Calculated properties

Within DFT-HSE06, Hg6SeTe5 in No. 25 is found to have a conventional cell volume of 412.0 Å³, a number of atoms in the cell of 12 and a volume per atom of 34.33 Å³.
CoNiAl2 in P4/mmm was studied in DFT-HSE06, where its volume of the conventional unit cell (Z = 1) equals 47.57 Å³.
Within rev-vdW-DF2, rutile O2Ti in No. 136 is found to have a unit cell volume of 63.28 Å³, a number of atoms in the cell of 6 and a volume per atom of 10.55 Å³.
Cl6Mg2Pb in No. 162 was studied in DFT-r2SCAN, where its volume of the unit cell equals 225.8 Å³, its number of formula units Z equals 1 and its volume per atom equals 25.09 Å³.
Within r2SCAN+U, F6TlV2 in No. 12 is found to have a unit-cell volume (Z = 4) of 580.0 Å³.
Ca2I5InLa2 in No. 12 was studied in optB86b-vdW, where its cell volume equals 781.4 Å³, its number of formula units Z equals 2 and its volume per atom equals 39.07 Å³.
Within DFT-PBEsol, rocksalt OV (remark: not the ground state; doubtful) is found to have a volume of the conventional unit cell (8 atoms) of 70.48 Å³.
Within DFT (LDA), InO4P in No. 62 is found to have a unit cell volume of 291.0 Å³ and a number of atoms in the cell of 24.
RbCdBiBr6 in P312 was studied in DFT-HSE06, where its cell volume V equals 357.4 Å³ and its number of atoms in the cell equals 9.
KN12Si6Ta3 in No. 189 was studied in DFT-r2SCAN, where its unit-cell volume (Z = 1) equals 271.3 Å³.
Within r2SCAN+rVV10, LiBa4B3N6 in Im-3m is found to have a unit cell volume (Z = 2) of 478.2 Å³.
Within DFT-PBEsol, GaMoTa2 in No. 225 is found to have a volume of the conventional unit cell of 261.3 Å³ and a number of atoms in the cell of 16.
La2NiPdPt8 in No. 194 was studied in MACE-MPA-0 (machine-learned potential), where its cell volume (Z = 2) equals 447.8 Å³.
Within DFT-r2SCAN, BrCl5Cs2Sn in No. 107 is found to have a volume of the unit cell of 592.2 Å³, a number of formula units Z of 2 and a volume per atom of 32.90 Å³.
Within DFT-r2SCAN, Eu2O4Si in No. 4 is found to have a unit cell volume (14 atoms) of 204.7 Å³ and a volume per atom of 14.62 Å³.
Within r2SCAN+rVV10, BBa2Ge2N in No. 11 is found to have a volume of the unit cell (Z = 8) of 1183 Å³.